| compound | space group | case | theory | remark | result |
|---|---|---|---|---|---|
| B11 TiAg | P4/nmm | W_{Ag} center, 1 in every 16 substituted | GGA-PBEsol | - | density of electronic states g(E) within roughly 0.4 eV on either side of the Fermi level 0.650 states/eV per atom |
| MgFe2B2 | I4/mmm | - | SOGGA11 | - | density of electronic states g(E) within roughly 0.4 eV on either side of the Fermi level 0.544 states/eV per atom; largest on-site spin moment 1.262 μ_B; MAE (positive for easy axis) 0.097 meV atom⁻¹; K_MCA (> 0 for an easy axis) 1.596 MJ/m³; orbital contribution to the magnetic moment of the most magnetic element 0.042 μ_B |
| BFN | P4/mmm | - | r²SCAN+rVV10 | not the ground state | density of electronic states g(E) within roughly 0.4 eV on either side of the Fermi level 0.136 states/eV per atom; spin polarization near the Fermi level -49.52 %; largest on-site spin moment 3.929 μ_B |
| ScRh4Ga3 | R-3m | V_{Ga}[0] center (14-fold site), 32 atoms/cell | r²SCAN | - | density of electronic states g(E) within roughly 0.4 eV on either side of the Fermi level 0.226 states/eV per atom |
| Ti5NbAl2C4 | P-3m1 | Pb_{Al} center, doped with 16.7% lead | vdW-DF2 | - | density of electronic states g(E) within roughly 0.4 eV on either side of the Fermi level 0.369 states/eV per atom |
| Au3Cu5Sn8 | P3m1 | - | GGA-PBEsol | - | density of electronic states g(E) within roughly 0.4 eV on either side of the Fermi level 0.342 states/eV per atom |
| Ru5Co2 | R-3m | - | rMS-RPBEl | - | density of electronic states g(E) within roughly 0.4 eV on either side of the Fermi level 1.051 states/eV per atom; spin polarization near the Fermi level -15.10 %; largest on-site spin moment 1.833 μ_B |
| YRu2GeP | I4mm | - | WC | - | density of electronic states g(E) within roughly 0.4 eV on either side of the Fermi level 0.389 states/eV per atom |
| Pt4ZnGa3Ge4 | P-43m | - | GGA-PBEsol | - | density of electronic states g(E) within roughly 0.4 eV on either side of the Fermi level 0.324 states/eV per atom |
| Zr3Si | Pm-3m | - | HSE | - | density of electronic states g(E) within roughly 0.4 eV on either side of the Fermi level 0.792 states/eV per atom |
| IrCoCu2Al6 | P-3m1 | P-3m1 order with 33% unlike pairs | r²SCAN-L | - | density of electronic states g(E) within roughly 0.4 eV on either side of the Fermi level 0.280 states/eV per atom |
| Ag7Al | P-1 | neutral Ag vacancy (site 4 of 4), 24-atom cell | HSE | - | density of electronic states g(E) within roughly 0.4 eV on either side of the Fermi level 0.245 states/eV per atom |
| ordered Ba0.5Ca0.5Au | P4/mmm | Zr_{Ca} center, 1 in every 8 substituted | r²SCAN | - | density of electronic states g(E) within roughly 0.4 eV on either side of the Fermi level 0.679 states/eV per atom |
| Ti3ZnIn2 | P4/mmm | - | GGA-PBEsol | - | density of electronic states g(E) within roughly 0.4 eV on either side of the Fermi level 0.931 states/eV per atom; highest zone-center phonon frequency of the computed cell 269.2 1/cm |
| PtPd3Bi8 | R-3 | - | GGA-PBEsol | - | density of electronic states g(E) within roughly 0.4 eV on either side of the Fermi level 0.446 states/eV per atom |
| Mn2Co2SiGe | P-3m1 | (2+2) SL | DFT-LDA | - | density of electronic states g(E) within roughly 0.4 eV on either side of the Fermi level 0.849 states/eV per atom; spin polarization near the Fermi level -17.25 %; GH 82.09 GPa; VRH Young's modulus 220.2 GPa; largest on-site spin moment 2.126 μ_B; MAE (positive for easy axis) -0.012 meV atom⁻¹ |
| Mg14NiSn | P-6m2 | C_{i}[0] center, 32 atoms/cell | DFT-LDA | doubtful: the cells may differ in a second way, such as a distortion that only some of them made, so their differences needn't come from the stated change | density of electronic states g(E) within roughly 0.4 eV on either side of the Fermi level 0.343 states/eV per atom |
| Sc5Nb2O12 | C2/m | - | DFT-LDA | - | density of electronic states g(E) within roughly 0.4 eV on either side of the Fermi level 0.064 states/eV per atom |
| Au4AgIn3Bi2 | P3m1 | Sn_{Bi} center (11-fold site), 1 in every 6 substituted | GGA-PBEsol | - | density of electronic states g(E) within roughly 0.4 eV on either side of the Fermi level 0.380 states/eV per atom |
| Co2Sn3Ge | Pn-3m | - | r²SCAN | - | density of electronic states g(E) within roughly 0.4 eV on either side of the Fermi level 0.598 states/eV per atom; highest zone-center phonon frequency of the computed cell 227.8 1/cm; formation energy referenced to the Fm-3m phases of CoSn2 and CoGe2 48.44 meV atom⁻¹ |
| MgCoNi3O8 | R-3m | (11-20) plane strained biaxially by -1.5% | DFT-LDA | - | density of electronic states g(E) within roughly 0.4 eV on either side of the Fermi level 0.671 states/eV per atom |
| cubic BaMoO3 | - | Te_{Mo} center, doped with 12.5% tellurium | r²SCAN+D3(BJ)+SOC | doubtful: the cell's symmetry or starting geometry may have kept it from a lower structure | density of electronic states g(E) within roughly 0.4 eV on either side of the Fermi level 0.367 states/eV per atom |
| Sr2CaPt6PdB2 | C2/m | Cu_{Pt} center, 1 in every 18 substituted | HSE | - | density of electronic states g(E) within roughly 0.4 eV on either side of the Fermi level 0.197 states/eV per atom |
| Ca2Co5Ge4 | C2/m | - | GGA-PBEsol | - | density of electronic states g(E) within roughly 0.4 eV on either side of the Fermi level 0.811 states/eV per atom; spin polarization near the Fermi level -18.56 %; largest on-site spin moment 0.609 μ_B |